{"compound": "rhombohedral NiAuTe₂", "space_group": "R3̄m, rhombohedral", "method": "r2SCAN+rVV10", "3d-projected local density of states at the Fermi level per eV per nickel atom": 0.20, "5d-projected local density of states at the Fermi level per eV per gold atom": 0.033, "5s-projected local density of states at the Fermi level per eV per tellurium atom": 0.013, "5p-projected local density of states at the Fermi level per eV per tellurium atom": 0.34}
{"compound": "rhombohedral SrPt₁₂B₆", "space_group": "R3̄m, rhombohedral", "method": "r2SCAN meta-GGA", "4d-projected local density of states at the Fermi level per eV per strontium atom": 0.11, "5d-projected local density of states at the Fermi level per eV per platinum atom": 0.29, "2p-projected local density of states at the Fermi level per eV per boron atom": 0.19}
{"compound": "monoclinic W₂MoAl₈", "space_group": "C2/m, monoclinic", "method": "r2SCAN meta-GGA", "5d-projected local density of states at the Fermi level per eV per tungsten atom": 0.12, "4d-projected local density of states at the Fermi level per eV per molybdenum atom": 0.057, "3p-projected local density of states at the Fermi level per eV per aluminum atom": 0.022}
{"compound": "tetragonal Ni₇GaSb₂", "space_group": "I4/mmm, tetragonal", "method": "r2SCAN meta-GGA", "3d-projected local density of states at the Fermi level per eV per nickel atom": 0.59, "4s-projected local density of states at the Fermi level per eV per gallium atom": 0.061, "4p-projected local density of states at the Fermi level per eV per gallium atom": 0.15, "5s-projected local density of states at the Fermi level per eV per antimony atom": 0.023, "5p-projected local density of states at the Fermi level per eV per antimony atom": 0.31}
{"compound": "Ca2RuCu3Ga4", "space_group": "P-4m2", "method": "r2SCAN meta-GGA", "3d-projected local density of states at the Fermi level per eV per calcium atom": 0.29, "4d-projected local density of states at the Fermi level per eV per ruthenium atom": 0.68, "3d-projected local density of states at the Fermi level per eV per copper atom": 0.086, "4s-projected local density of states at the Fermi level per eV per gallium atom": 0.050, "4p-projected local density of states at the Fermi level per eV per gallium atom": 0.40}
{"compound": "Sc2ZrFe", "space_group": "Cmcm", "method": "r2SCAN meta-GGA", "3d-projected local density of states at the Fermi level per eV per scandium atom": 0.54, "4d-projected local density of states at the Fermi level per eV per zirconium atom": 0.95, "3d-projected local density of states at the Fermi level per eV per iron atom": 0.35}
{"compound": "tetragonal SrPtSnSi₂", "space_group": "I4mm, tetragonal", "method": "r2SCAN meta-GGA", "4d-projected local density of states at the Fermi level per eV per strontium atom": 0.17, "5d-projected local density of states at the Fermi level per eV per platinum atom": 0.21, "5s-projected local density of states at the Fermi level per eV per tin atom": 0.021, "5p-projected local density of states at the Fermi level per eV per tin atom": 0.37, "3p-projected local density of states at the Fermi level per eV per silicon atom": 0.30}
{"compound": "triclinic Pd₈Au₂S", "space_group": "P1̄, triclinic", "method": "r2SCAN meta-GGA", "4d-projected local density of states at the Fermi level per eV per palladium atom": 0.45, "5d-projected local density of states at the Fermi level per eV per gold atom": 0.14, "3p-projected local density of states at the Fermi level per eV per sulfur atom": 0.49}
{"compound": "monoclinic RhZn", "space_group": "C2/m, monoclinic", "method": "r2SCAN meta-GGA", "4d-projected local density of states at the Fermi level per eV per rhodium atom": 0.53, "3d-projected local density of states at the Fermi level per eV per zinc atom": 0.012}
{"compound": "monoclinic TiPd₆Al₂", "space_group": "C2/m, monoclinic", "method": "r2SCAN meta-GGA", "3d-projected local density of states at the Fermi level per eV per titanium atom": 0.90, "4d-projected local density of states at the Fermi level per eV per palladium atom": 0.27, "3p-projected local density of states at the Fermi level per eV per aluminum atom": 0.42}
{"compound": "tetragonal AgAl₄", "space_group": "I4/mmm, tetragonal", "method": "r2SCAN meta-GGA", "4d-projected local density of states at the Fermi level per eV per silver atom": 0.075, "3p-projected local density of states at the Fermi level per eV per aluminum atom": 0.25}
{"compound": "tetragonal Cu₅ZnGa₂", "space_group": "I4/mmm, tetragonal", "method": "r2SCAN meta-GGA", "3d-projected local density of states at the Fermi level per eV per copper atom": 0.091, "3d-projected local density of states at the Fermi level per eV per zinc atom": 0.010, "4s-projected local density of states at the Fermi level per eV per gallium atom": 0.089, "4p-projected local density of states at the Fermi level per eV per gallium atom": 0.42}
{"compound": "hexagonal Sc₈FeGa₃", "space_group": "P6₃mc, hexagonal", "method": "r2SCAN meta-GGA", "3d-projected local density of states at the Fermi level per eV per scandium atom": 0.70, "3d-projected local density of states at the Fermi level per eV per iron atom": 0.50, "4s-projected local density of states at the Fermi level per eV per gallium atom": 0.012, "4p-projected local density of states at the Fermi level per eV per gallium atom": 0.22}
{"compound": "tetragonal La₂Rh₄ZnAs₃", "space_group": "P4̄m2, tetragonal", "method": "r2SCAN meta-GGA", "5d-projected local density of states at the Fermi level per eV per lanthanum atom": 0.56, "4f-projected local density of states at the Fermi level per eV per lanthanum atom": 0.076, "4d-projected local density of states at the Fermi level per eV per rhodium atom": 0.65, "3d-projected local density of states at the Fermi level per eV per zinc atom": 0.012, "4s-projected local density of states at the Fermi level per eV per arsenic atom": 0.017, "4p-projected local density of states at the Fermi level per eV per arsenic atom": 0.30}
{"compound": "tetragonal Rh₂CrAl", "space_group": "P4/mmm, tetragonal", "method": "r2SCAN meta-GGA", "4d-projected local density of states at the Fermi level per eV per rhodium atom": 0.60, "3d-projected local density of states at the Fermi level per eV per chromium atom": 0.71, "3p-projected local density of states at the Fermi level per eV per aluminum atom": 0.050}
{"compound": "orthorhombic YHfCu₆", "space_group": "Pmm2, orthorhombic", "method": "r2SCAN meta-GGA", "4d-projected local density of states at the Fermi level per eV per yttrium atom": 0.73, "5d-projected local density of states at the Fermi level per eV per hafnium atom": 1.42, "3d-projected local density of states at the Fermi level per eV per copper atom": 0.10}
{"compound": "monoclinic Zr₂₀Ge₁₃", "space_group": "P2/m, monoclinic", "method": "r2SCAN meta-GGA", "4d-projected local density of states at the Fermi level per eV per zirconium atom": 0.66, "4s-projected local density of states at the Fermi level per eV per germanium atom": 0.005, "4p-projected local density of states at the Fermi level per eV per germanium atom": 0.086}
{"compound": "monoclinic TiPd₃Zn", "space_group": "C2/m, monoclinic", "method": "r2SCAN meta-GGA", "3d-projected local density of states at the Fermi level per eV per titanium atom": 1.04, "4d-projected local density of states at the Fermi level per eV per palladium atom": 0.17, "3d-projected local density of states at the Fermi level per eV per zinc atom": 0.009}
{"compound": "orthorhombic ScCoSn", "space_group": "Cmcm, orthorhombic", "method": "r2SCAN meta-GGA", "3d-projected local density of states at the Fermi level per eV per scandium atom": 0.52, "3d-projected local density of states at the Fermi level per eV per cobalt atom": 0.77, "5s-projected local density of states at the Fermi level per eV per tin atom": 0.026, "5p-projected local density of states at the Fermi level per eV per tin atom": 0.32}
{"compound": "orthorhombic Nb₃Mn", "space_group": "Cmcm, orthorhombic", "method": "r2SCAN meta-GGA", "4d-projected local density of states at the Fermi level per eV per niobium atom": 0.71, "3d-projected local density of states at the Fermi level per eV per manganese atom": 0.82}
{"compound": "Yb8Si11", "space_group": "Imm2", "method": "r2SCAN meta-GGA", "5d-projected local density of states at the Fermi level per eV per ytterbium atom": 0.47, "4f-projected local density of states at the Fermi level per eV per ytterbium atom": 1.02, "3p-projected local density of states at the Fermi level per eV per silicon atom": 0.20}
{"compound": "tetragonal LaCu₂Sb₂O₄S₂", "space_group": "I4/mmm, tetragonal", "method": "r2SCAN+rVV10", "3p-projected local density of states at the Fermi level per eV per sulfur atom": 0.68}
{"compound": "orthorhombic ScPdZn₂", "space_group": "Cmcm, orthorhombic", "method": "r2SCAN meta-GGA", "3d-projected local density of states at the Fermi level per eV per scandium atom": 1.01, "4d-projected local density of states at the Fermi level per eV per palladium atom": 0.14, "3d-projected local density of states at the Fermi level per eV per zinc atom": 0.011}
{"compound": "monoclinic Sn₆SbSe₃S₂", "space_group": "C2/m, monoclinic", "method": "r2SCAN+rVV10", "5s-projected local density of states at the Fermi level per eV per tin atom": 0.12, "5p-projected local density of states at the Fermi level per eV per tin atom": 0.14, "5s-projected local density of states at the Fermi level per eV per antimony atom": 0.019, "5p-projected local density of states at the Fermi level per eV per antimony atom": 0.50, "4p-projected local density of states at the Fermi level per eV per selenium atom": 0.24, "3p-projected local density of states at the Fermi level per eV per sulfur atom": 0.13}